DFT results

Q: What does r²SCAN give for monoclinic NaSbS2?
A: The electron DOS mass is 2.176 m_0, the effective electron mass mn* in the direction of lowest mass is 0.268 m_0, the heaviest principal electron mass is 6.501 m_0, the splitting between the lowest and next conduction bands at the conduction band minimum is 0.07 eV, the hole density-of-states effective mass is 0.466 m_0 and the hole effective mass in the lightest direction is 0.313 m_0.

Q: What does r²SCAN give for Bi2GeO5 (Cmc2_1)?
A: The electron DOS mass is 0.61 m_0, the effective electron mass mn* in the direction of lowest mass is 0.41 m_0, the heaviest principal electron mass is 1.52 m_0, the splitting between the lowest and next conduction bands at the conduction band minimum is 1.20 eV, the hole density-of-states effective mass is 2.79 m_0 and the hole effective mass in the lightest direction is 0.89 m_0.

Task: estimate the r2SCAN+rVV10 result for AgHg2AsI2 (I-42d).
Answer: electron DOS mass 0.10 m_0, effective electron mass mn* in the direction of lowest mass 0.10 m_0, heaviest principal electron mass 0.11 m_0, splitting between the lowest and next conduction bands at the conduction band minimum 2.74 eV, hole density-of-states effective mass 0.82 m_0 and hole effective mass in the lightest direction 0.57 m_0

Q: What does r2SCAN+rVV10 give for BaGa2Te4 (Cccm)?
A: The electron DOS mass is 0.25 m_0, the effective electron mass mn* in the direction of lowest mass is 0.25 m_0, the heaviest principal electron mass is 0.26 m_0, the splitting between the lowest and next conduction bands at the conduction band minimum is 1.57 eV, the hole density-of-states effective mass is 2.18 m_0 and the hole effective mass in the lightest direction is 0.67 m_0.

Task: estimate the r2SCAN+rVV10 result for Ba2ZnTeO6 (Fm-3m).
Answer: electron DOS mass 0.24 m_0, effective electron mass mn* in the direction of lowest mass 0.25 m_0, heaviest principal electron mass 0.25 m_0, splitting between the lowest and next conduction bands at the conduction band minimum 4.10 eV, hole density-of-states effective mass 7.05 m_0 and hole effective mass in the lightest direction 2.17 m_0

Task: estimate the r²SCAN result for Tl2Pb2O3 (I213).
Answer: electron DOS mass 1.82 m_0, effective electron mass mn* in the direction of lowest mass 1.13 m_0, heaviest principal electron mass 1.13 m_0, splitting between the lowest and next conduction bands at the conduction band minimum 0.00 eV, hole density-of-states effective mass 0.93 m_0 and hole effective mass in the lightest direction 1.00 m_0

Q: What does r2SCAN+rVV10 give for NaSnAs (P6_3mc)?
A: The electron DOS mass is 0.90 m_0, the effective electron mass mn* in the direction of lowest mass is 0.25 m_0, the heaviest principal electron mass is 0.36 m_0, the splitting between the lowest and next conduction bands at the conduction band minimum is 1.11 eV, the hole density-of-states effective mass is 3.31 m_0 and the hole effective mass in the lightest direction is 0.17 m_0.

Q: What does r2SCAN+rVV10 give for SnI2 (C2/m)?
A: The electron DOS mass is 0.452 m_0, the effective electron mass mn* in the direction of lowest mass is 0.26 m_0, the heaviest principal electron mass is 0.831 m_0, the splitting between the lowest and next conduction bands at the conduction band minimum is 0.52 eV, the hole density-of-states effective mass is 1.077 m_0 and the hole effective mass in the lightest direction is 0.512 m_0.